First-principles data

PBEsol+DMFT gives Nb2ScO6 in P-1, triclinic a coefficient of the T-linear term in the electronic heat capacity of 13.788 mJ/(mol K²).

PBEsol+DMFT predicts that HT-PtTiGe in Pnma, orthorhombic has a coefficient of the T-linear term in the electronic heat capacity of 1.074 mJ/(mol K²).

PBEsol+DMFT predicts that NiWP in P-62m, hexagonal (-2.4% [0001] uniaxial strain) has a coefficient of the T-linear term in the electronic heat capacity of 5.901 mJ/(mol K²).

PBEsol+DMFT gives AuTi7 in P4/mmm, tetragonal a coefficient of the T-linear term in the electronic heat capacity of 46.608 mJ/(mol K²).

PBEsol+DMFT predicts that HfMnC in P-62m (-1.6% biaxial strain in the (0001) plane) has a coefficient of the T-linear term in the electronic heat capacity of 7.938 mJ/(mol K²).

PBEsol+DMFT predicts that AlTi in Pm-3m, cubic (lattice fixed to that of FeAl) has a coefficient of the T-linear term in the electronic heat capacity of 4.206 mJ/(mol K²).

PBEsol+DMFT gives V2CAs2 in C2/m, monoclinic a coefficient of the T-linear term in the electronic heat capacity of 9.135 mJ/(mol K²).

PBEsol+DMFT predicts that Fe6BSi2 in P-62m, hexagonal ((0001)-plane biaxial strain: +3%, cell clamped out of plane) has a coefficient of the T-linear term in the electronic heat capacity of 278.55 mJ/(mol K²).

PBEsol+DMFT gives RuIrSr4 in P4/mmm, tetragonal a coefficient of the T-linear term in the electronic heat capacity of 12.456 mJ/(mol K²).

PBEsol+DMFT predicts that α-AuTi has a coefficient of the T-linear term in the electronic heat capacity of 2.816 mJ/(mol K²).

PBEsol+DMFT predicts that AlTiN2 in P3m1, trigonal has a coefficient of the T-linear term in the electronic heat capacity of 9.620 mJ/(mol K²).

PBEsol+DMFT predicts that LaMn2AlGaC in P4mm has a coefficient of the T-linear term in the electronic heat capacity of 33.702 mJ/(mol K²).

PBEsol+DMFT predicts that a thin (0001)-oriented layer of Fe6MgGe4 (thickness ≈ 13 Å, indices referred to the ordered cell, Si substituted for the outermost Ge) has a coefficient of the T-linear term in the electronic heat capacity of 214.1 mJ/(mol K²).

PBEsol+DMFT gives a (10-10) film of RhPdAs (about 11 Å thick (on the ordered crystal's own axes)) a coefficient of the T-linear term in the electronic heat capacity of 2.814 mJ/(mol K²).

PBEsol+DMFT predicts that RhTa2 in I4/mcm, tetragonal has a coefficient of the T-linear term in the electronic heat capacity of 5.379 mJ/(mol K²).

PBEsol+DMFT predicts that NbBAsO in P4/nmm, tetragonal has a coefficient of the T-linear term in the electronic heat capacity of 6.496 mJ/(mol K²).